Simulation summary

1. InScO₃ in P3m1: r2SCAN meta-GGA conventional cell volume 59.12 Å³, number of formula units Z 1
2. LiMg4InSi in P4/mmm: r2SCAN meta-GGA unit cell volume (Z = 1) 144.8 Å³
3. wurtzite GaP in P6₃mc: MACE-MPA-0 (machine-learned potential) unit cell volume (4 atoms) 83.97 Å³, volume per atom 20.99 Å³
4. Ru3RhSn8 in P422: r2SCAN meta-GGA cell volume V (12 atoms) 235.3 Å³, volume per atom 19.61 Å³
5. CuHg2AlSe4 in I-4: r2SCAN meta-GGA unit cell volume (16 atoms) 403.5 Å³, volume per atom 25.22 Å³
6. LuAuO₂ in R3̄m: r2SCAN meta-GGA unit cell volume (hexagonal axes) 189.0 Å³, number of atoms in the cell 12
7. CaYAu₂Li₂ in Cm: HSE06 hybrid DFT volume of the unit cell (Z = 2) 258.3 Å³
8. SnPbS₂ in Imma: DFT (PBE) unit cell volume (Z = 8) 849.9 Å³
9. Pb2FeWO6 in Pnma: r2SCAN+U+rVV10 unit cell volume 529.2 Å³, number of atoms in the cell 40
10. 2H-CdI2 in P-3m1: optB86b-vdW unit cell volume (3 atoms) 107.5 Å³
11. CaScNH₂ in P6̄m2: rev-vdW-DF2 unit cell volume 92.66 Å³, number of atoms in the cell 5, volume per atom 18.53 Å³
12. rutile SnO2 in P42/mnm: PET-MAD-S 1.6 (machine-learned potential) volume of the conventional unit cell 72.51 Å³, number of atoms in the cell 6